Computed values

orthorhombic BaH2(011) deposited on tetragonal MgF2(110) | r²SCAN+rVV10 | work of separation per unit area: 1.08 J/m2 | minimum interfacial distance: 1.82 Å | interface dipole potential step ΔV: -1.40 eV
potassium strontium copper bromide KSrCuBr4 (space group #11) | r²SCAN+rVV10 | E_hull: 29 meV/atom | atomisation energy per atom: 3.54 eV/atom | density: 4.08 g/cm³
SrC2O2N2 (space group #161) | r²SCAN (remark: without LO-TO splitting) | ω_max(Γ): 1576 cm⁻¹
scandium titanium nickel germanide Sc2TiNi4Ge4 (space group #71) | r²SCAN | Sc 3d electron count per atom (filled states): 1.9 | Sc 3d-band center vs. E_F (occupied states): -2.27 eV | Ti 3d electron count per atom (filled states): 2.9 | Ti 3d-band center vs. E_F (occupied states): -1.72 eV | Ni 3d electron count per atom (filled states): 8.9 | Ni 3d-band center vs. E_F (occupied states): -2.12 eV
CaZn4Al2 (space group I4/mmm) | r²SCAN | DOS(E_F): 0.37 per eV per atom
monoclinic HfO2 (space group P21/c), C on O's site next to Ca on Hf's site | HSE | association energy (E_F = E_v + E_g/2, energy cost of separating the pair): 2.34 eV | association energy (n-type limit, E_F = E_c, energy cost of separating the pair): -1.66 eV
LaPdP (space group I41md) | r²SCAN+rVV10 | E_f: -1.42 eV/atom
KCO2N5 (space group P21/c) | r²SCAN | calculated E_g: 3.08 eV